DFT results

| crystal | space group | method | result |
|---|---|---|---|
| RbNpVO6 | C2 | r²SCAN+U | V_zz at the Rb nucleus -2.96 ×10²¹ V/m²; Rb quadrupolar asymmetry parameter η_Q 0.56; Rb quadrupolar coupling magnitude 9.56 MHz; highest nuclear quadrupole resonance frequency of rubidium 5.02 MHz; V_zz at the V nucleus 5.88 ×10²¹ V/m²; V quadrupolar asymmetry parameter η_Q 0.48 |
| BePb3S2Te2 | R3m | GGA-PBEsol | hole effective mass (harmonic mean over directions) 0.606 m_0 |
| Zr3S3SeTe2 | Cm | r²SCAN+D3(BJ) | density 4.924 g/cc; mean nearest-neighbor separation 2.653 Å; cell length a 6.392 Å; b-axis lattice constant 11.06 Å; c lattice constant 6.960 Å; interaxial angle β in the conventional cell 105.1 ° |
| ScMn2CP | Cmcm | r²SCAN | mean atomic volume 12.6 A^3/atom |